DFT results

bixbyite indium sesquioxide, complex of nitrogen replacing oxygen and an oxygen vacancy (N_O–V_O) | HSE (remark: the host may rearrange around N_O–v_O(+4)) | ε(4+/+) − Ev: 0.97 eV | Ec − ε(4+/+): 1.64 eV
MoN4Sc2 [#160] | r²SCAN | volume: 11 Å^3/atom
NTi3 [#182] | PBEsol+DMFT | maximum long-time d-shell magnetic moment in the paramagnetic phase: 0.096 μ_B | instantaneous d-shell moment (maximum over sites): 1.597 μ_B | mass enhancement factor: 1.222
Ba2Ir3O10 [#12] | r²SCAN | calculated energy gap including spin-orbit interaction: 0.00 eV